{"compound": "CsCd2", "space_group": "P4/nmm", "system": "temperature: 100", "method": "PET-OMat, anharmonic (SCPH), on a structure that the potential relaxed and DFT didn't", "static frequency of the softest supercell mode at 100 K from SCPH with an MLIP [cm⁻¹]": 13, "static-limit frequency of the lowest-lying mode that doubles the unit cell, from SCPH at 100 K with a machine-learned force field [cm⁻¹]": 13, "static frequency of the lowest-lying zone-centre optic mode at 100 K by SCPH with a machine-learning interatomic potential [cm⁻¹]": 25, "anharmonicity measure σ including zero-point motion at 100 K from SCPH with a machine-learned potential": 0.31, "volume at 100 K from SCPH with a machine-learned potential [Å³ per atom]": 43.07, "vibrational free energy F_vib at T = 100 K (SCPH, ML potential) [meV atom⁻¹]": -9.7}